First-principles data

Calculations on Ti3Nb3Ir2 in Pmm2 with r2SCAN+D3(BJ)-ATM+SOC yield a cell volume V of 129.3 Å³ and a number of formula units Z of 1.
Calculations on TaNbCr2Mo2 in Imm2 with r²SCAN yield a unit cell volume (12 atoms) of 184.7 Å³.
Calculations on Cs2TlLuF6 in Fm-3m with r²SCAN yield a cell volume V of 881.6 Å³ and a number of formula units Z of 4.
Calculations on Li3Mg2IrO6 in C2/m with r²SCAN yield a unit cell volume of 220.1 Å³, a number of formula units Z of 2 and a volume per atom of 9.170 Å³.
With MACE-MPA-0 (machine-learned potential), we obtain for Mg2Cd3Zn3O8 in P3m1 a cell volume V of 223.6 Å³ and a number of formula units Z of 1.
With r²SCAN, we obtain for Pt6Cu2Zn in P-31m a conventional cell volume (Z = 1) of 129.1 Å³.
With PET-MAD-S 1.6+D3(BJ) (machine-learned potential), we obtain for ScBiSb2S6 in Cm a volume of the unit cell of 465.7 Å³ and a number of atoms in the cell of 20.
With r²SCAN, we obtain for InAlSb2 in R3m a unit cell volume (hexagonal axes, 12 atoms) of 386.6 Å³.
Calculations on In2AlGaN4 in Cm with PBEsol yield a unit cell volume of 209.0 Å³, a number of formula units Z of 2 and a volume per atom of 13.06 Å³.
With rigid-ion Morse (force field), we obtain for Sn3SiO8 in R-3 a conventional cell volume (hexagonal axes) of 370.1 Å³ and a number of formula units Z of 3.
With PET-OMat-S (machine-learned potential), we obtain for Ta5TiC2N4 in Cm a unit cell volume of 279.0 Å³ and a number of atoms in the cell of 24.
Calculations on At2Br in C2 with r2SCAN+rVV10 yield a volume of the conventional unit cell of 499.3 Å³ and a number of formula units Z of 4.